| Formula | Space group | Theory | Cell volume V (24 atoms) [Å³] |
|---|---|---|---|
| C15 ScIr2 | Fd-3m | revTPSS | 393.8 |